DFT results

Ga6ZnAg3 (P-3m1); r²SCAN; width of hyperbolic range: 0.00 eV; mean interband ε2 from 800 to 2500 nm: 74
Be12Nb (I4/mmm); r²SCAN; width of hyperbolic range: 0.00 eV; mean interband ε2 from 800 to 2500 nm: 26